According to G₀W₀@r2SCAN, Na2PdF5 (C2/m) (start: r²SCAN) has an Eg (G0W0/r2SCAN) of 2.22 eV, a G0W0/r2SCAN lowest spin-allowed direct bandgap of 2.26 eV, a CBM exchange splitting ΔEex (G₀W₀/r²SCAN) of 0.00 eV and a valence band edge spin splitting (G0W0 on r2SCAN) of 0.00 eV.